DFT results

Crystal  Space group  System  Theory  Remark  Surface formation energy [J/m²]  experiment
BeNO2P  No. 8  (001) surface plane  DFT (r2SCAN)  may be polar  1.57  -
AlNi4PPd  No. 123  (100) surface plane, outermost layer a half-occupied layer of Ni2Al, subsurface Ni2PdP  DFT (r2SCAN)  -  2.17  -
Ba2GeP2  No. 14  (11-1) surface plane  r2SCAN+rVV10  -  0.63  -
Bi3S6Si  No. 36  (110) surface plane  r2SCAN+rVV10  -  0.15  -
As2H2KO8Sc  No. 15  (22-1) surface plane  r2SCAN+rVV10  perhaps lowered by a distortion  0.58  -
ordered Ge0.5Si0.5O2  No. 13  (021) surface plane  DFT (r2SCAN)  -  1.31  -
Cd30S16Se16Sn  No. 8  (111) surface plane  r2SCAN+rVV10  -  0.54  -
N2Sr2Zn  No. 139  (110) surface plane, outermost layer N2Sr2Zn, subsurface N2Sr2Zn  DFT (r2SCAN)  -  0.59  -
AlMn3  No. 225  (110) surface plane  DFT (r2SCAN)  -  1.56  -
Ga9Pd2Yb3  No. 71  (011) surface plane, outermost layer a half-occupied layer of Ga, subsurface Ga and Pd  DFT (r2SCAN)  -  1.17  -
Mo3NPdPt  No. 198  (111) surface plane  DFT (r2SCAN)  -  2.60  -
Mo3Si3W2  No. 72  (110) surface plane  DFT (r2SCAN)  -  2.44  -
InN  No. 216  (110) surface plane  DFT (r2SCAN)  -  1.53  -
CuPSeSi  No. 160  (01-12) surface plane  RPBE  -  0.34  -
AlBMgO4  No. 62  (112) surface plane  r2SCAN+rVV10  -  1.85  -
Ag3BaZn2  No. 191  (21-32) surface plane  r2SCAN+rVV10  -  0.95  -
Hf15O32Si  No. 1  (011) surface plane  DFT (r2SCAN)  -  1.27  -
N8NbTi7  No. 225  (100) surface plane  DFT (r2SCAN)  -  1.49  -
BPd2Sc  No. 180  (21-30) surface plane  DFT (r2SCAN)  -  1.85  -
corundum (Al2O3)  -  (0001) surface plane  DFT (r2SCAN)  -  1.88  Al2O3 (R-3c): mean surface energy 1 J/m² (from equilibrium with liquid nickel, sessile drop)
Bi16O40S7Sn  No. 1  (110) surface plane  DFT (r2SCAN)  perhaps lowered by a distortion  0.49  -
Bi2ILaO4  No. 123  (001) surface plane, outermost layer a half-occupied layer of I, subsurface Bi  DFT (r2SCAN)  -  0.28  -
Al14Ca11O32  No. 5  (010) surface plane  DFT (r2SCAN)  may be polar  1.39  -
CrMnV4  No. 123  (110) surface plane, t_film = 8.1 Å  HSE12s  doubtful: it includes the strain energy of another functional's geometry  3.37  -
CTiV3  No. 62  (203) surface plane  DFT (r2SCAN)  -  2.56  -
LiAgTe6  P1  (1-10) surface  r2SCAN+rVV10  -  0.29  -
BiMg2Rh3  No. 164  (0001) surface plane  DFT (r2SCAN)  -  1.38  -
Hf5Te4  No. 87  (101) surface plane, t_film = 10.5 Å  hybrid DFT (HSE06)  doubtful: it includes the strain energy of another functional's geometry  1.18  -
ilmenite-type LiNbO3  R-3  (10-14) surface, ending in O over 2 O  DFT (r2SCAN)  -  0.58  -
Ga3Pt5  No. 65  (010) surface plane, outermost layer a half-occupied layer of Pt, subsurface Ga  DFT (r2SCAN)  -  1.37  -
Bi2SrZn  No. 139  (105) surface plane  DFT (PBEsol)  -  0.51  -
Ca2GaN  No. 63  (001) surface plane  DFT (r2SCAN)  -  0.76  -